DFT results

CuInW₂O₈ [C2/c]
functional: PET-MAD-S 1.6 (machine-learned potential)
unit-cell volume (Z = 4): 558.8 Å³

ordered Cd₀.₅Zn₀.₅O [I4̄2d]
functional: MACE-MPA-0 (machine-learned potential)
unit-cell volume (16 atoms): 231.8 Å³

Sr5Ta4O15 [P-3m1]
functional: r2SCAN+rVV10
unit-cell volume (24 atoms): 316.6 Å³

LiPrAsH [P4/nmm]
functional: r²SCAN
unit-cell volume: 137.5 Å³
number of atoms in the cell: 8
volume per atom: 17.19 Å³

Zn₅HgSe₃Te₃ [P3m1]
functional: PET-MAD-S 1.6 (machine-learned potential)
unit-cell volume: 321.0 Å³
number of atoms in the cell: 12
volume per atom: 26.75 Å³

Sr₂ScAuS₆ [Fm3̄m]
functional: BEEF-vdW
unit-cell volume: 960.3 Å³
number of formula units Z: 4
volume per atom: 24.01 Å³

In₃GaO₆ [R3]
functional: PBE+D3(BJ)
unit-cell volume (hexagonal axes): 365.5 Å³
number of formula units Z: 3
volume per atom: 12.18 Å³

PI₃ [P6₃]
functional: PET-OMat-S+D3(BJ) (machine-learned potential)
unit-cell volume: 308.7 Å³
number of formula units Z: 2

Ge₃C [P4̄m2]
functional: GGA-PBEsol
unit-cell volume: 135.1 Å³
number of formula units Z: 2

rhombohedral FeF₃ [R3̄c]
functional: r2SCANh
unit-cell volume (hexagonal axes): 306.5 Å³
number of formula units Z: 6
volume per atom: 12.77 Å³

Sr₄SnSe₂S₃ [R3̄m]
functional: r²SCAN
unit-cell volume (hexagonal axes): 850.2 Å³
number of formula units Z: 3

vacancy-ordered double perovskite Cs₂ZrI₆
functional: r2SCAN+rVV10
unit-cell volume (Z = 4): 1562 Å³

AgTlSnCl₅F [P1]
functional: DFT-LDA
unit-cell volume (9 atoms): 218.4 Å³

SnGe₃S₈ [C2/m]
functional: BEEF-vdW
unit-cell volume: 546.9 Å³
number of formula units Z: 2
volume per atom: 22.79 Å³

NaCl
functional: GGA-PBE
unit-cell volume: 185.3 Å³
number of formula units Z: 4

AgBiO₃ [R3̄]
functional: r2SCAN+rVV10
unit-cell volume (hexagonal axes): 432.3 Å³
number of atoms in the cell: 30

LiCu₇Ge₈O₈N₈ [Cm]
functional: r2SCANh
unit-cell volume: 823.0 Å³
number of atoms in the cell: 64

Y2IrI2 [P-3m1]
functional: r2SCAN+rVV10
unit-cell volume (Z = 1): 155.1 Å³
volume per atom: 31.01 Å³

Li₂HOI [Pnma]
functional: SevenNet-l3i5 (machine-learned potential)
unit-cell volume (20 atoms): 396.4 Å³

Be4SiC3 [R-3m]
functional: r²SCAN
unit-cell volume (hexagonal axes, Z = 3): 169.4 Å³

LiPb [R3̄m]
functional: r2SCAN+rVV10
unit-cell volume (hexagonal axes): 263.3 Å³
number of formula units Z: 6
volume per atom: 21.94 Å³

ordered Ge₀.₈₇₅Si₀.₁₂₅ [P3m1]
functional: GGA-PBEsol
unit-cell volume (8 atoms): 186.1 Å³
volume per atom: 23.26 Å³

KLa₂Zn₃Sn₃ [P6̄m2]
functional: r²SCAN
unit-cell volume (Z = 1): 255.2 Å³

AgSb₂ [P2₁/c]
functional: GGA-PBEsol
unit-cell volume: 344.6 Å³
number of atoms in the cell: 12